VFe2Ni9 in P-3m1 / r²SCAN / unit cell volume 130.3 Å³ / number of formula units Z 1
YSO in Cmce / r²SCAN / unit cell volume 398.2 Å³ / number of atoms in the cell 24
KMgP in P4/nmm / AM05 / unit cell volume (Z = 2) 149.9 Å³
Cd3Cu3P4 in P-42m / PBE / unit cell volume 198.2 Å³ / number of atoms in the cell 10 / volume per atom 19.82 Å³